[r2SCAN meta-GGA] RbK3Ru2O8 in P-3m1: net magnetic moment μ = 0.0 μB per atom
[HSE03] MnWC2 in P63/mmc, on the lattice of MnWN2: net magnetic moment μ = 0.8 μB per atom
[r2SCAN meta-GGA] Sr6MgAg2 in Immm: net magnetic moment μ = 0.1 μB per atom
[r²SCAN+U] FeRhSbO6 in P-31c: net magnetic moment μ = 0.1 μB per atom
[optB86b-vdW] MnPd2Pb in Fm-3m: net magnetic moment μ = 1.1 μB per atom
[r2SCAN meta-GGA] Ti12CoZn3 in P4/mmm: net magnetic moment μ = 0.1 μB per atom
[HSE06 hybrid DFT] PdFeOTe in Pmmn, parallel (FM) spin order: net magnetic moment μ = 1.0 μB per atom
[r2SCAN meta-GGA] Li2RuNbO6 in R3: net magnetic moment μ = 0.0 μB per atom
[r2SCAN meta-GGA] Sc4TcTl3 in P4/mmm: net magnetic moment μ = 0.0 μB per atom
[BEEF-vdW] rutile vanadium dioxide in P42/mnm, -3% [110] uniaxial strain: net magnetic moment μ = 0.3 μB per atom
[r2SCAN meta-GGA] YAl in Pm-3m: net magnetic moment μ = 0.0 μB per atom
[HSE06 hybrid DFT] Mg2Mn2SeTe3 in P-4m2, at the lattice parameters of Mg2Zn2SeTe3: net magnetic moment μ = 1.2 μB per atom
[r2SCAN meta-GGA] La3Co3Ag in P63/m: net magnetic moment μ = 0.0 μB per atom
[r2SCAN meta-GGA] Sc5Bi3 in Pnma: net magnetic moment μ = 0.2 μB per atom
[r²SCAN+rVV10] Lu2SiO5 in P21/c: net magnetic moment μ = 0.0 μB per atom
[r²SCAN+U] LaMnGeO5 in P-1: net magnetic moment μ = 0.0 μB per atom
[r2SCAN meta-GGA] NiRu2Ir9 in P4/mmm: net magnetic moment μ = 0.1 μB per atom
[r2SCAN meta-GGA] URu4B4 in I41/acd: net magnetic moment μ = 0.0 μB per atom
[r2SCAN meta-GGA] Pt2HfO6 in Cmmm: net magnetic moment μ = 0.0 μB per atom
[r2SCAN meta-GGA] BiRuO4 in Cmcm: net magnetic moment μ = 0.0 μB per atom
[r²SCAN+rVV10] hillite (Ca2Zn(PO4)2·2H2O): net magnetic moment μ = 0.0 μB per atom
[r2SCAN meta-GGA] U2SbN2 in P-3m1: net magnetic moment μ = 0.6 μB per atom
[r²SCAN+rVV10] Er2HfS5 in C2/m (remark: 4f moments left out): net magnetic moment μ = 0.0 μB per atom
[r2SCAN meta-GGA] Ag2NiVS4 in P-42m: net magnetic moment μ = 0.0 μB per atom
[r²SCAN+rVV10] In2VTe4 in P-3m1: net magnetic moment μ = 0.0 μB per atom
[BEEF-vdW] V4IBr7 in P3m1 (remark: not the ground state): net magnetic moment μ = 1.0 μB per atom
[r2SCAN meta-GGA] LaTh3Bi4 in Cmmm: net magnetic moment μ = 0.0 μB per atom
[r²SCAN+U] CaCu2F6 in I4/mmm: net magnetic moment μ = 0.0 μB per atom
[r2SCAN meta-GGA] Ag4Mn3PdO6 in C2/m: net magnetic moment μ = 0.0 μB per atom
[PBEsol+SOC] PdNi in Cmcm, FM ordering: net magnetic moment μ = 0.5 μB per atom
[r²SCAN+rVV10] Sr(OH)2 in Pnma: net magnetic moment μ = 0.0 μB per atom
[r2SCAN meta-GGA] Ba2CePaN4 in P2/m: net magnetic moment μ = 0.0 μB per atom